Simulation summary

1. tetragonal Bi2AuY in P4/nmm: HSEsol density of states N(E) averaged over approximately E_F ± 0.2 eV 0.334 states/eV per atom